| Compound | Space group | System | Functional | Lowest optical phonon at the zone centre (negative if imaginary) [cm⁻¹] |
|---|---|---|---|---|
| ordered RuCuZn$_{1.5}$Cd$_{0.5}$ | Fmmm | +2% biaxial strain in the (001) plane, other dimensions held | DFT (PBEsol) | 57.37 |